Simulation summary

Crystal  Space group  Functional  Unit cell volume (Z = 2) [Å³]
Ta2ReS6  Cm  rVV10  344.4